Calculations on TiP2TeSe5 in Cc with r²SCANh yield a unit cell volume of 1111 Å³, a number of atoms in the cell of 36 and a volume per atom of 30.85 Å³.

Calculations on YCu in Pm-3m with r²SCAN+D4 yield a cell volume V (Z = 1) of 41.10 Å³.

With rev-vdW-DF2, we obtain for W3ZrSe8 in Pmm2 a cell volume V of 263.4 Å³ and a number of formula units Z of 1.

With PET-MAD-S 1.6 (machine-learned potential), we obtain for LaOs2GaCuC in P4mm a unit cell volume of 94.37 Å³, a number of atoms in the cell of 6 and a volume per atom of 15.73 Å³.

With SevenNet-l3i5 (machine-learned potential), we obtain for LiAgHgSiSe4 in Pc a volume of the unit cell (Z = 2) of 416.5 Å³ and a volume per atom of 26.03 Å³.

Calculations on CoCuAl2 in P4/mmm with DFT (LDA) yield a conventional cell volume of 46.61 Å³ and a number of atoms in the cell of 4.

With PET-OMAD-S+D3(BJ) (machine-learned potential), we obtain for zinc-blende AlSb a volume of the unit cell of 225.5 Å³ and a number of formula units Z of 4.

Calculations on CaLaZn in I4mm with vdW-DF-cx yield a volume of the unit cell (Z = 2) of 173.4 Å³.

Calculations on MgCdSi2Sb2P2 in C2 with DFT-PBEsol yield a unit cell volume of 397.0 Å³ and a number of formula units Z of 2.

Calculations on calcite-type ScBO3 with DFT-r2SCAN yield a cell volume V (hexagonal axes, 30 atoms) of 300.3 Å³.

Calculations on Cu3Rh2Pt in P3m1 with SevenNet-l3i5 (machine-learned potential) yield a unit cell volume of 81.31 Å³ and a number of atoms in the cell of 6.

With EAM (force field), we obtain for Pd3Pt9Al4 in Amm2 (remark: doubtful) a unit cell volume (32 atoms) of 478.0 Å³.

With DFT-r2SCAN, we obtain for Ag2CdSnTe3Se in Cm a unit-cell volume (Z = 2) of 517.7 Å³ and a volume per atom of 32.35 Å³.

With DFT-PBE, we obtain for NaBe4As3 in Cmcm a cell volume of 499.5 Å³ and a number of atoms in the cell of 32.

With DFT-PBEsol, we obtain for LuPaPt2 in Amm2 a unit-cell volume (Z = 2) of 167.1 Å³.

With DFT-HSE06, we obtain for Na2SnO3 in C2/c a unit-cell volume of 578.9 Å³ and a number of atoms in the cell of 48.

With PET-OMat-S+D3(BJ) (machine-learned potential), we obtain for InZnSiN3 in Cc a unit cell volume of 285.7 Å³, a number of atoms in the cell of 24 and a volume per atom of 11.91 Å³.

Calculations on BaTiO3 in Amm2 with PET-OMat-S (machine-learned potential) yield a cell volume (10 atoms) of 135.9 Å³.

With MACE-MPA-0 (machine-learned potential), we obtain for HfZr3O8 in P422 a cell volume V of 137.7 Å³ and a number of formula units Z of 1.

Calculations on ZnTe in F-43m with SG4 yield a unit-cell volume (Z = 4) of 222.9 Å³.

With DFT-PBE, we obtain for BaCaBi2Sb2 in Cm a unit cell volume of 429.1 Å³ and a number of atoms in the cell of 12.

Calculations on MgSn3O4 in C2/m with r²SCAN+D3(BJ) yield a unit cell volume of 548.8 Å³, a number of atoms in the cell of 32 and a volume per atom of 17.15 Å³.

Calculations on CeReFeB6 in Imm2 with DFT-r2SCAN yield a unit-cell volume of 171.2 Å³ and a number of atoms in the cell of 18.

Calculations on Fe5NiSi2 in P-4m2 with AM05 yield a cell volume (Z = 1) of 84.75 Å³ and a volume per atom of 10.59 Å³.